RbAuSe2O8 in P-1 was studied in r2SCAN+D4, where its average high-frequency dielectric constant equals 3.216 and its n$_{avg}$ (long-wavelength limit, mean over directions) equals 1.793. AuCaO$_2$ in C2/m, monoclinic was studied in DFT-r2SCAN, where its average high-frequency dielectric constant equals 6.916 and its n$_{avg}$ (long-wavelength limit, mean over directions) equals 2.630. Cd$_3$Mg$_2$Te$_5$ in I$\bar{4}$m2, tetragonal (+0.8% uniaxial deformation along [100]) was studied in DFT-PBEsol (remark: doubtful), where its average high-frequency dielectric constant equals 7.313 and its n$_{avg}$ (long-wavelength limit, mean over directions) equals 2.704. As measured, Si2N2O (sinoite, Cmc21) has a refractive index of 1.74 (at 589 nm, least principal value). Within DFT-PBEsol, Si$_2$N$_2$O (disilicon dinitride oxide) in Cc, monoclinic is found to have an average high-frequency dielectric constant of 3.587 and a n$_{avg}$ (long-wavelength limit, mean over directions) of 1.894. Within DFT-PBEsol, GaS$_6$Sb$_2$Sc in Pm, monoclinic (remark: doubtful) is found to have an average high-frequency dielectric constant of 10.15 and a n$_{avg}$ (long-wavelength limit, mean over directions) of 3.187. Within DFT-PBEsol, K2ZnSnTe4 in I-42m (remark: doubtful) is found to have an average high-frequency dielectric constant of 9.002 and a n$_{avg}$ (long-wavelength limit, mean over directions) of 3.000. Within DFT-PBEsol, AlCs$_2$ScTe$_4$ in C2, monoclinic is found to have an average high-frequency dielectric constant of 5.090 and a n$_{avg}$ (long-wavelength limit, mean over directions) of 2.256. K2RbBiF6 in R3 was studied in DFT-PBEsol, where its average high-frequency dielectric constant equals 2.194, its n$_{avg}$ (long-wavelength limit, mean over directions) equals 1.481 and its birefringence Δn (n$_e$ − n$_o$) equals -0.017. Within DFT (LDA), CaInO6I in P312 is found to have an average high-frequency dielectric constant of 3.561, a n$_{avg}$ (long-wavelength limit, mean over directions) of 1.887 and a birefringence Δn (n$_e$ − n$_o$) of -0.162. CuAlCl4 in C2 was studied in DFT-PBEsol (remark: doubtful: it relaxed to a cell whose proportions differ from the given one's by over 8%), where its average high-frequency dielectric constant equals 3.110 and its n$_{avg}$ (long-wavelength limit, mean over directions) equals 1.764. Within DFT-PBEsol, Zn2GeSiP4 in I-4 (remark: doubtful) is found to have an average high-frequency dielectric constant of 11.54, an average κ$_L$ at 300 K of 31.29 W/(m·K), a phonon thermal conductivity perpendicular to the c-axis at 300 K of 30.90 W/(m·K), a lattice thermal conductivity parallel to c (300 K) of 32.08 W/(m·K), a κ$_l$,avg (300 K, no isotope scattering) of 32.84 W/(m·K) and a n$_{avg}$ (long-wavelength limit, mean over directions) of 3.398. Within DFT-PBEsol, Mg$_2$S$_4$Si in Fd$\bar{3}$m, cubic (remark: doubtful) is found to have an average high-frequency dielectric constant of 6.070 and a n$_{avg}$ (long-wavelength limit, mean over directions) of 2.464. AgF$_6$RbTi in P312, trigonal was studied in DFT-r2SCAN, where its average high-frequency dielectric constant equals 2.177 and its n$_{avg}$ (long-wavelength limit, mean over directions) equals 1.476. Within r2SCAN+D4, Ba$_2$BiO$_5$Sb in P2$_1$, monoclinic is found to have an average high-frequency dielectric constant of 4.747 and a n$_{avg}$ (long-wavelength limit, mean over directions) of 2.179. Within DFT-r2SCAN, F$_9$Lu$_2$Sc in R$\bar{3}$, rhombohedral is found to have an average high-frequency dielectric constant of 2.433, a n$_{avg}$ (long-wavelength limit, mean over directions) of 1.560 and a birefringence Δn (n$_e$ − n$_o$) of 0.006. AgNaSe$_4$Y$_2$ in P2/m, monoclinic (P = 3 GPa) was studied in DFT-PBEsol, where its average high-frequency dielectric constant equals 8.145 and its n$_{avg}$ (long-wavelength limit, mean over directions) equals 2.854. Within DFT-PBEsol, MgZn5Te6 in P3m1 (-1.6% biaxial strain in the (10-10) plane) (remark: doubtful) is found to have an average high-frequency dielectric constant of 8.344 and a n$_{avg}$ (long-wavelength limit, mean over directions) of 2.889. trigonal silver dicyanamide was studied in DFT-PBEsol, where its average high-frequency dielectric constant equals 4.025, its n$_{avg}$ (long-wavelength limit, mean over directions) equals 2.006 and its birefringence Δn (n$_e$ − n$_o$) equals 0.733. Within HLE16, CaAl2SnO6 in R3 is found to have an average high-frequency dielectric constant of 3.445, a n$_{avg}$ (long-wavelength limit, mean over directions) of 1.856 and a birefringence Δn (n$_e$ − n$_o$) of -0.072. BrCdCl$_5$KSb in P1, triclinic was studied in DFT-PBEsol, where its average high-frequency dielectric constant equals 3.389 and its n$_{avg}$ (long-wavelength limit, mean over directions) equals 1.841. Within PBEsol+D3(BJ), AsCl$_5$Rb$_2$ in I4mm, tetragonal is found to have an average high-frequency dielectric constant of 2.979, a n$_{avg}$ (long-wavelength limit, mean over directions) of 1.726 and a birefringence Δn (n$_e$ − n$_o$) of -0.165. Na2SnMg2Te4 in C2/m was studied in DFT-PBEsol (remark: doubtful), where its average high-frequency dielectric constant equals 8.889 and its n$_{avg}$ (long-wavelength limit, mean over directions) equals 2.982. Al$_5$P$_3$Se$_3$ in Pmm2, orthorhombic was studied in DFT-PBEsol (remark: doubtful), where its average high-frequency dielectric constant equals 7.352, its average κ$_L$ at 300 K equals 10.69 W/(m·K), its κ$_l$,avg (300 K, no isotope scattering) equals 11.21 W/(m·K) and its n$_{avg}$ (long-wavelength limit, mean over directions) equals 2.712. Within DFT-PBEsol, B$_2$InN$_6$Sc$_2$Y in Cm, monoclinic (remark: doubtful) is found to have an average high-frequency dielectric constant of 8.180 and a n$_{avg}$ (long-wavelength limit, mean over directions) of 2.860. Within DFT-PBEsol, AsBa$_2$K$_2$P in P$\bar{4}$m2, tetragonal (remark: doubtful) is found to have an average high-frequency dielectric constant of 6.258 and a n$_{avg}$ (long-wavelength limit, mean over directions) of 2.502. Within DFT-PBEsol, Sr$_2$SnO$_4$ (strontium orthostannate) in Pbam, orthorhombic is found to have an average high-frequency dielectric constant of 4.047 and a n$_{avg}$ (long-wavelength limit, mean over directions) of 2.012. Within AK13, Na2In2Se3Te in C2 is found to have an average high-frequency dielectric constant of 4.289 and a n$_{avg}$ (long-wavelength limit, mean over directions) of 2.071. BBa$_2$BrO$_3$ in P321, trigonal was studied in DFT-r2SCAN, where its average high-frequency dielectric constant equals 2.781, its n$_{avg}$ (long-wavelength limit, mean over directions) equals 1.668 and its birefringence Δn (n$_e$ − n$_o$) equals -0.026. Al$_5$As$_4$In$_2$P$_3$ in R3m, rhombohedral (ε$_{biax}$ = -0.5% in the (0001) plane) was studied in DFT-PBEsol (remark: doubtful), where its average high-frequency dielectric constant equals 9.810 and its n$_{avg}$ (long-wavelength limit, mean over directions) equals 3.132. monoclinic Li2AcAlTe2SeS in Cm was studied in DFT-PBEsol, where its average high-frequency dielectric constant equals 7.754 and its n$_{avg}$ (long-wavelength limit, mean over directions) equals 2.785. CdO$_2$Sr$_2$Te$_2$Zn in Cm, monoclinic was studied in r2SCAN+D3(BJ), where its average high-frequency dielectric constant equals 5.329 and its n$_{avg}$ (long-wavelength limit, mean over directions) equals 2.308. orthorhombic barium disilicide (ε$_{biax}$ = -0.8% in the (010) plane) was studied in DFT-PBEsol (remark: doubtful), where its average high-frequency dielectric constant equals 14.58 and its n$_{avg}$ (long-wavelength limit, mean over directions) equals 3.818.